O on Bi's site in BaMg2Bi2 (space group P-3m1) was studied in r2SCAN+rVV10 with HSE06 band edges, where its E_ZPL (electron capture, initial charge +1) equals 0.60 eV, its Franck–Condon relaxation energy on electron trapping by the +1 charge state equals 0.18 eV, its ⟨ħω⟩ (e⁻ capture, initial q = +1) equals 28 meV, its lower bound on the Huang–Rhys factor S for electron capture in charge state +1 equals 6.6, its classical barrier for nonradiative electron capture in the +1 charge state equals 0.24 eV and its Eem (radiative e⁻ capture, initial charge +1) equals 0.42 eV.
The V(Y) defect in InY3O6 (space group #148) was studied in r2SCAN with HSE06 band edges, where its E_ZPL (electron capture, initial charge -2) equals 2.91 eV, its Franck–Condon relaxation energy on electron trapping by the -2 charge state equals 1.16 eV, its ⟨ħω⟩ (e⁻ capture, initial q = -2) equals 49 meV, its lower bound on the Huang–Rhys factor S for electron capture in charge state -2 equals 23.4, its classical barrier for nonradiative electron capture in the -2 charge state equals 0.66 eV and its Eem (radiative e⁻ capture, initial charge -2) equals 1.75 eV.
The La(Ca) defect in CNAS (NbAl3Ca3Si2O14) was studied in r2SCAN with HSE06 band edges (remark: further charges may be stable), where its zero-phonon line (ZPL) for hole capture at q = 0 equals 4.23 eV, its dFC (hole capture, initial charge state 0) equals 1.19 eV, its avg. phonon energy (h⁺ capture at q = 0) equals 71 meV, its lower bound to the Huang-Rhys S factor for hole capture at a centre in charge state 0 equals 16.7, its classical barrier height Eb for nonradiative h⁺ capture at q = 0 equals 1.94 eV and its PL band maximum ħω_max for radiative capture of a VBM hole in charge state 0 equals 3.04 eV.
The S(O) defect in tetragonal As2O5 (site 8b at 0.02 0.76 0.67) was studied in r2SCAN with HSE06 band edges, where its E_ZPL (electron capture, initial charge +1) equals 2.41 eV, its ⟨ħω⟩ (e⁻ capture, initial q = +1) equals 68 meV, its Eem (radiative e⁻ capture, initial charge +1) equals 1.52 eV and its free-to-bound emission linewidth at room temperature (electron capture in charge state +1) equals 0.62 eV.
The Ca(Ti) defect in TiCa4N4 (space group #2) was studied in r2SCAN with HSE06 band edges (remark: further charges may be stable), where its E_ZPL (electron capture, initial charge -1) equals 1.45 eV, its Franck–Condon relaxation energy on electron trapping by the -1 charge state equals 0.41 eV, its ⟨ħω⟩ (e⁻ capture, initial q = -1) equals 49 meV, its lower bound on the Huang–Rhys factor S for electron capture in charge state -1 equals 8.3, its classical barrier for nonradiative electron capture in the -1 charge state equals 0.67 eV and its Eem (radiative e⁻ capture, initial charge -1) equals 1.04 eV.
Within r2SCAN+rVV10 with HSE06 band edges, the Ga(Al) defect in AlGaSr2Se5 (space group #36) is found to have a zero-phonon line (ZPL) for hole capture at q = -1 of 1.96 eV, a dFC (hole capture, initial charge state -1) of 0.51 eV, an avg. phonon energy (h⁺ capture at q = -1) of 20 meV, a lower bound to the Huang-Rhys S factor for hole capture at a centre in charge state -1 of 26.2, a classical barrier height Eb for nonradiative h⁺ capture at q = -1 of 1.04 eV and a PL band maximum ħω_max for radiative capture of a VBM hole in charge state -1 of 1.45 eV.
Within r2SCAN with HSE06 band edges, the V(S) defect in Zn3Mg2SeS4 (space group #119) (site 4f at 0 0.5 0.05) (remark: further charges may be stable) is found to have an E_ZPL (electron capture, initial charge +1) of 1.91 eV, a Franck–Condon relaxation energy on electron trapping by the +1 charge state of 1.20 eV, a ⟨ħω⟩ (e⁻ capture, initial q = +1) of 15 meV, a lower bound on the Huang–Rhys factor S for electron capture in charge state +1 of 78.1, a classical barrier for nonradiative electron capture in the +1 charge state of 0.10 eV and an Eem (radiative e⁻ capture, initial charge +1) of 0.71 eV.
The S(O) defect in beta-Mg2P2O7 (site 8j at 0.23 0.15 0.22) was studied in r2SCAN with HSE06 band edges (remark: further charges may be stable), where its E_ZPL (electron capture, initial charge +1) equals 5.75 eV, its Franck–Condon relaxation energy on electron trapping by the +1 charge state equals 1.53 eV, its ⟨ħω⟩ (e⁻ capture, initial q = +1) equals 73 meV, its lower bound on the Huang–Rhys factor S for electron capture in charge state +1 equals 21.1, its classical barrier for nonradiative electron capture in the +1 charge state equals 2.91 eV and its Eem (radiative e⁻ capture, initial charge +1) equals 4.22 eV.
Cd vacancy in CdGeN2 (space group Pna21) was studied in r2SCAN with HSE06 band edges, where its E_ZPL (electron capture, initial charge -1) equals 0.90 eV, its Franck–Condon relaxation energy on electron trapping by the -1 charge state equals 0.56 eV, its ⟨ħω⟩ (e⁻ capture, initial q = -1) equals 54 meV, its lower bound on the Huang–Rhys factor S for electron capture in charge state -1 equals 10.3 and its classical barrier for nonradiative electron capture in the -1 charge state equals 0.05 eV.
Zr on La's site in LaCuS2 (space group P21/c) was studied in r2SCAN with HSE06 band edges (remark: further charges may be stable), where its zero-phonon line (ZPL) for hole capture at q = 0 equals 1.66 eV, its dFC (hole capture, initial charge state 0) equals 0.21 eV, its avg. phonon energy (h⁺ capture at q = 0) equals 29 meV, its lower bound to the Huang-Rhys S factor for hole capture at a centre in charge state 0 equals 7.4, its classical barrier height Eb for nonradiative h⁺ capture at q = 0 equals 2.48 eV and its PL band maximum ħω_max for radiative capture of a VBM hole in charge state 0 equals 1.45 eV.
Within r2SCAN with HSE06 band edges, interstitial F in CsSbF6 (space group R-3) is found to have an E_ZPL (electron capture, initial charge 0) of 4.36 eV, a Franck–Condon relaxation energy on electron trapping by the 0 charge state of 1.77 eV, a ⟨ħω⟩ (e⁻ capture, initial q = 0) of 52 meV, a lower bound on the Huang–Rhys factor S for electron capture in charge state 0 of 33.8 and an Eem (radiative e⁻ capture, initial charge 0) of 2.58 eV.
The V(Hg) defect in defect chalcopyrite Al2HgSe4 (space group #82) was studied in r2SCAN with HSE06 band edges (remark: further charges may be stable), where its E_ZPL (electron capture, initial charge -1) equals 1.11 eV, its Franck–Condon relaxation energy on electron trapping by the -1 charge state equals 0.31 eV, its ⟨ħω⟩ (e⁻ capture, initial q = -1) equals 40 meV, its lower bound on the Huang–Rhys factor S for electron capture in charge state -1 equals 7.8, its classical barrier for nonradiative electron capture in the -1 charge state equals 0.52 eV and its Eem (radiative e⁻ capture, initial charge -1) equals 0.81 eV.
The C(S) defect in cubic ZnS was studied in r2SCAN with HSE06 band edges, where its zero-phonon line (ZPL) for hole capture at q = -2 equals 2.04 eV, its dFC (hole capture, initial charge state -2) equals 0.41 eV, its avg. phonon energy (h⁺ capture at q = -2) equals 35 meV, its lower bound to the Huang-Rhys S factor for hole capture at a centre in charge state -2 equals 11.7, its classical barrier height Eb for nonradiative h⁺ capture at q = -2 equals 1.63 eV and its PL band maximum ħω_max for radiative capture of a VBM hole in charge state -2 equals 1.63 eV.
Within r2SCAN with HSE06 band edges, the V(Se) defect in Ga5P3Se3 (space group #25) (site 1b at 0 0.5 0.26) is found to have a zero-phonon line (ZPL) for hole capture at q = -1 of 0.97 eV, a dFC (hole capture, initial charge state -1) of 0.23 eV, an avg. phonon energy (h⁺ capture at q = -1) of 26 meV, a lower bound to the Huang-Rhys S factor for hole capture at a centre in charge state -1 of 9.0, a classical barrier height Eb for nonradiative h⁺ capture at q = -1 of 0.60 eV and a PL band maximum ħω_max for radiative capture of a VBM hole in charge state -1 of 0.74 eV.
N vacancy in C9H10N4S2 (space group P-1) (site 2i at 0.39 0.29 0.87) was studied in r2SCAN+rVV10 with HSE06 band edges, where its E_ZPL (electron capture, initial charge 0) equals 2.88 eV and its Franck–Condon relaxation energy on electron trapping by the 0 charge state equals 2.31 eV.
The F(S) defect in GaCuSr2O3S (space group #129) was studied in r2SCAN with HSE06 band edges (remark: further charges may be stable), where its zero-phonon line (ZPL) for hole capture at q = -1 equals 1.06 eV, its dFC (hole capture, initial charge state -1) equals 0.53 eV, its classical barrier height Eb for nonradiative h⁺ capture at q = -1 equals 0.13 eV and its PL band maximum ħω_max for radiative capture of a VBM hole in charge state -1 equals 0.53 eV.
Mg on Bi's site in BiPO4 (space group P21/m) was studied in r2SCAN with HSE06 band edges (remark: further charges may be stable), where its E_ZPL (electron capture, initial charge 0) equals 4.07 eV, its Franck–Condon relaxation energy on electron trapping by the 0 charge state equals 1.21 eV, its ⟨ħω⟩ (e⁻ capture, initial q = 0) equals 77 meV, its lower bound on the Huang–Rhys factor S for electron capture in charge state 0 equals 15.7, its classical barrier for nonradiative electron capture in the 0 charge state equals 1.70 eV and its Eem (radiative e⁻ capture, initial charge 0) equals 2.87 eV.
The F(Se) defect in Ga2BaSe4 (space group #66) (site 8l at 0.24 0.91 0) was studied in r2SCAN+rVV10 with HSE06 band edges, where its zero-phonon line (ZPL) for hole capture at q = 0 equals 1.91 eV, its dFC (hole capture, initial charge state 0) equals 1.06 eV, its avg. phonon energy (h⁺ capture at q = 0) equals 16 meV, its lower bound to the Huang-Rhys S factor for hole capture at a centre in charge state 0 equals 65.2, its classical barrier height Eb for nonradiative h⁺ capture at q = 0 equals 0.17 eV and its PL band maximum ħω_max for radiative capture of a VBM hole in charge state 0 equals 0.85 eV.
Within r2SCAN with HSE06 band edges, the Ce(Ga) defect in AlGa3O6 (space group #2) (site 2i at 0.08 0.32 0.19) is found to have a zero-phonon line (ZPL) for hole capture at q = 0 of 3.55 eV, an avg. phonon energy (h⁺ capture at q = 0) of 75 meV and a PL band maximum ħω_max for radiative capture of a VBM hole in charge state 0 of 2.71 eV.
Within r2SCAN with HSE06 band edges, the C(N) defect in ZnBa3ON2 (space group #123) is found to have a zero-phonon line (ZPL) for hole capture at q = -1 of 0.82 eV, a dFC (hole capture, initial charge state -1) of 0.43 eV, an avg. phonon energy (h⁺ capture at q = -1) of 45 meV, a lower bound to the Huang-Rhys S factor for hole capture at a centre in charge state -1 of 9.5 and a PL band maximum ħω_max for radiative capture of a VBM hole in charge state -1 of 0.39 eV.
The F(O) defect in NaPO3NH3 (space group #173) was studied in r2SCAN with HSE06 band edges, where its zero-phonon line (ZPL) for hole capture at q = -1 equals 4.28 eV, its dFC (hole capture, initial charge state -1) equals 1.87 eV, its avg. phonon energy (h⁺ capture at q = -1) equals 97 meV, its lower bound to the Huang-Rhys S factor for hole capture at a centre in charge state -1 equals 19.3, its classical barrier height Eb for nonradiative h⁺ capture at q = -1 equals 0.78 eV and its PL band maximum ħω_max for radiative capture of a VBM hole in charge state -1 equals 2.41 eV.
The H(i) defect in CuCaSF (space group #129) was studied in r2SCAN with HSE06 band edges, where its zero-phonon line (ZPL) for hole capture at q = -1 equals 1.57 eV, its dFC (hole capture, initial charge state -1) equals 0.46 eV, its avg. phonon energy (h⁺ capture at q = -1) equals 86 meV, its lower bound to the Huang-Rhys S factor for hole capture at a centre in charge state -1 equals 5.3, its classical barrier height Eb for nonradiative h⁺ capture at q = -1 equals 0.67 eV and its PL band maximum ħω_max for radiative capture of a VBM hole in charge state -1 equals 1.11 eV.
The S(Cd) defect in Cd4Te3S (space group #25) (site 1a at 0 0 0) was studied in r2SCAN+rVV10 with HSE06 band edges (remark: further charges may be stable), where its zero-phonon line (ZPL) for hole capture at q = -2 equals 1.01 eV, its dFC (hole capture, initial charge state -2) equals 0.24 eV, its avg. phonon energy (h⁺ capture at q = -2) equals 17 meV, its lower bound to the Huang-Rhys S factor for hole capture at a centre in charge state -2 equals 14.4, its classical barrier height Eb for nonradiative h⁺ capture at q = -2 equals 0.60 eV and its PL band maximum ħω_max for radiative capture of a VBM hole in charge state -2 equals 0.76 eV.
The V(O) defect in NbLaO4 (space group #88) was studied in r2SCAN with HSE06 band edges, where its zero-phonon line (ZPL) for hole capture at q = +1 equals 3.46 eV, its dFC (hole capture, initial charge state +1) equals 1.49 eV, its avg. phonon energy (h⁺ capture at q = +1) equals 41 meV, its classical barrier height Eb for nonradiative h⁺ capture at q = +1 equals 0.65 eV, its PL band maximum ħω_max for radiative capture of a VBM hole in charge state +1 equals 1.97 eV and its photoluminescence linewidth at room temperature for recombination of a valence-band hole with the defect in charge state +1 equals 0.72 eV.
The H(i) defect in NbLuO4 (space group #13) was studied in r2SCAN with HSE06 band edges, where its zero-phonon line (ZPL) for hole capture at q = -1 equals 3.76 eV, its dFC (hole capture, initial charge state -1) equals 2.48 eV, its PL band maximum ħω_max for radiative capture of a VBM hole in charge state -1 equals 1.28 eV and its photoluminescence linewidth at room temperature for recombination of a valence-band hole with the defect in charge state -1 equals 0.93 eV.
The V(O) defect in Sn3O4 (space group #135) (site 8g at 0.33 0.83 0.25) was studied in r2SCAN with HSE06 band edges (remark: further charges may be stable), where its E_ZPL (electron capture, initial charge +1) equals 1.69 eV, its Franck–Condon relaxation energy on electron trapping by the +1 charge state equals 0.72 eV, its ⟨ħω⟩ (e⁻ capture, initial q = +1) equals 34 meV, its lower bound on the Huang–Rhys factor S for electron capture in charge state +1 equals 21.0, its classical barrier for nonradiative electron capture in the +1 charge state equals 0.33 eV and its Eem (radiative e⁻ capture, initial charge +1) equals 0.97 eV.
Within r2SCAN with HSE06 band edges, the N(S) defect in Dy2OS2 (space group #14) (site 4e at 0.42 0.22 0.47) is found to have an E_ZPL (electron capture, initial charge 0) of 2.48 eV, a Franck–Condon relaxation energy on electron trapping by the 0 charge state of 1.11 eV, a ⟨ħω⟩ (e⁻ capture, initial q = 0) of 26 meV, a lower bound on the Huang–Rhys factor S for electron capture in charge state 0 of 43.1 and an Eem (radiative e⁻ capture, initial charge 0) of 1.37 eV.
Within r2SCAN+rVV10 with HSE06 band edges, the Te(i) defect in BeHgTe2 (space group #122) is found to have an E_ZPL (electron capture, initial charge +1) of 1.38 eV, a Franck–Condon relaxation energy on electron trapping by the +1 charge state of 0.24 eV, a ⟨ħω⟩ (e⁻ capture, initial q = +1) of 21 meV, a lower bound on the Huang–Rhys factor S for electron capture in charge state +1 of 11.5, a classical barrier for nonradiative electron capture in the +1 charge state of 1.34 eV and an Eem (radiative e⁻ capture, initial charge +1) of 1.14 eV.
Within r2SCAN with HSE06 band edges, Ce on Ge's site in Be2GeSiAs4 (space group I-4) is found to have a zero-phonon line (ZPL) for hole capture at q = -1 of 0.69 eV, a dFC (hole capture, initial charge state -1) of 0.07 eV, a PL band maximum ħω_max for radiative capture of a VBM hole in charge state -1 of 0.62 eV and a photoluminescence linewidth at room temperature for recombination of a valence-band hole with the defect in charge state -1 of 0.14 eV.
The Ba(K) defect in Sc2KF7 (space group #65) was studied in r2SCAN with HSE06 band edges (remark: further charges may be stable; Its formation energy is below zero at every Fermi level, so either the crystal takes up this defect in bulk, or a competing phase that would limit it isn't listed), where its zero-phonon line (ZPL) for hole capture at q = 0 equals 6.70 eV, its dFC (hole capture, initial charge state 0) equals 1.52 eV, its avg. phonon energy (h⁺ capture at q = 0) equals 62 meV, its classical barrier height Eb for nonradiative h⁺ capture at q = 0 equals 4.39 eV, its PL band maximum ħω_max for radiative capture of a VBM hole in charge state 0 equals 5.18 eV and its photoluminescence linewidth at room temperature for recombination of a valence-band hole with the defect in charge state 0 equals 0.79 eV.
Within r2SCAN+rVV10 with HSE06 band edges, the Te(I) defect in Tl2Rb3I5 (space group #12) (site 2c at 0 0 0.5) is found to have an E_ZPL (electron capture, initial charge 0) of 2.23 eV, a Franck–Condon relaxation energy on electron trapping by the 0 charge state of 0.50 eV, a ⟨ħω⟩ (e⁻ capture, initial q = 0) of 9 meV, a lower bound on the Huang–Rhys factor S for electron capture in charge state 0 of 59.1, a classical barrier for nonradiative electron capture in the 0 charge state of 1.48 eV and an Eem (radiative e⁻ capture, initial charge 0) of 1.73 eV.
The Eu(Pt) defect in 1T-PtS2 was studied in r2SCAN+rVV10 with HSE06 band edges, where its E_ZPL (electron capture, initial charge 0) equals 0.68 eV, its Franck–Condon relaxation energy on electron trapping by the 0 charge state equals 0.02 eV, its Eem (radiative e⁻ capture, initial charge 0) equals 0.66 eV and its free-to-bound emission linewidth at room temperature (electron capture in charge state 0) equals 0.08 eV.